First-principles data

rev-vdW-DF2 predicts that In<sub>4</sub>Se<sub>3</sub> (tetraindium triselenide) (Pnnm) has a unit cell volume of 788.8 Å³ and a number of formula units Z of 4.

r²SCAN predicts that WFeSn (F-43m) has a volume of the conventional unit cell of 199.6 Å³, a number of formula units Z of 4 and a volume per atom of 16.63 Å³.

PBE+D3(BJ) predicts that TiWS<sub>3</sub>Te (P3m1) has a conventional cell volume (Z = 1) of 115.3 Å³.

r²SCAN gives W10Re2GeSi (Pmma) a unit cell volume of 429.8 Å³ and a number of formula units Z of 2.

r²SCAN+rVV10 predicts that MnS2 (P-3m1) has a conventional cell volume of 54.66 Å³ and a number of atoms in the cell of 3.

r²SCAN+U gives Co<sub>4</sub>F<sub>11</sub> (P1) a unit cell volume of 188.6 Å³ and a number of atoms in the cell of 15.

LDA predicts that Sb5AsSe3Te3 (P3m1) has a cell volume V of 332.8 Å³, a number of atoms in the cell of 12 and a volume per atom of 27.73 Å³.

r²SCAN+rVV10 predicts that PbCsSb (P6<sub>3</sub>mc) has a cell volume of 252.0 Å³ and a number of formula units Z of 2.

r²SCAN predicts that Mo<sub>4</sub>Ta (R-3m) has a unit cell volume (hexagonal axes) of 240.5 Å³, a number of atoms in the cell of 15 and a volume per atom of 16.03 Å³.

PET-OMat-S (machine-learned potential) gives CdCa<sub>3</sub> (Fm-3m) a conventional cell volume (16 atoms) of 531.3 Å³ and a volume per atom of 33.21 Å³.

HSE06+D3 predicts that LiBiF<sub>6</sub> (lithium hexafluorobismuthate) (R-3) has a cell volume (hexagonal axes, 48 atoms) of 601.0 Å³.

r²SCAN gives TmZr2Pb (Cmcm) a unit cell volume of 409.9 Å³ and a number of atoms in the cell of 16.

PET-OMat-S (machine-learned potential) predicts that BaFeO3 (Pm-3m) has a conventional cell volume of 65.30 Å³ and a number of formula units Z of 1.

SCAN gives rocksalt magnesium selenide a conventional cell volume (Z = 4) of 162.4 Å³.

MACE-MPA-0+D3(BJ) (machine-learned potential) predicts that MgZnGe2O6 (R3) has a unit cell volume (hexagonal axes) of 299.6 Å³ and a number of formula units Z of 3.

GGA-PBE predicts that LaAu (Fm-3m) has a unit cell volume (8 atoms) of 244.3 Å³.

GGA-PBEsol gives RbTlSb2S4 (C2) a cell volume V (Z = 2) of 468.4 Å³ and a volume per atom of 29.27 Å³.

r²SCAN predicts that Bi<sub>2</sub>La<sub>2</sub>Cs<sub>2</sub>S (I4/mmm) has a conventional cell volume (14 atoms) of 619.3 Å³ and a volume per atom of 44.23 Å³.

vdW-DF3-opt2 predicts that CaTi2O4-type magnesium chromite has a volume of the conventional unit cell of 259.6 Å³ and a number of formula units Z of 4.

rVV10 gives Te<sub>2</sub>Se (P6<sub>3</sub>mc) a cell volume V of 189.4 Å³, a number of formula units Z of 2 and a volume per atom of 31.56 Å³.

r²SCAN+rVV10 predicts that GaAlSe3 (Cmc21) has a unit cell volume of 457.6 Å³ and a number of atoms in the cell of 20.

PET-MAD-S 1.6 (machine-learned potential) gives Ta2N (P63/mmc) a volume of the conventional unit cell (6 atoms) of 80.19 Å³ and a volume per atom of 13.37 Å³.

N12 gives Sn<sub>4</sub>CdSe<sub>5</sub> (I4/m) a conventional cell volume of 522.0 Å³ and a number of formula units Z of 2.

rev-vdW-DF2 predicts that B2ClBr5 (Pm) has a unit cell volume (8 atoms) of 239.1 Å³.